Calculated properties

According to r2SCAN meta-GGA, PdSr2LiH5 (#99) has a volume of the conventional unit cell of 111.4 Å³ and a number of atoms in the cell of 9. According to DFT (PBE), ZnCrSSe (#8) (remark: not the ground state) has a volume of the conventional unit cell of 174.0 Å³ and a number of atoms in the cell of 8. According to revPBE, LiNa2SbO4 (#187) has a volume of the conventional unit cell of 114.0 Å³ and a number of formula units Z of 1. According to PET-OMat-S (machine-learned potential), SnNi2Li (#225) has a volume of the conventional unit cell (Z = 4) of 214.9 Å³ and a volume per atom of 13.43 Å³.